First-principles data

crystal, space group, theory, formation enthalpy [eV/atom], observed
cobalt monoxide, C2/m, r2SCAN+U, -1.19, "CoO (cubic, Fm-3m): formation enthalpy = -237.9 kJ/mol (298.15 K)"